When Ag2AlGaS4 [I-4] is calculated with B3LYP (remark: doubtful: it includes the strain energy of another functional's geometry), the mixing energy relative to AgGaS2 and AgAlS2 in the I-42d structure is 1.248 meV atom⁻¹.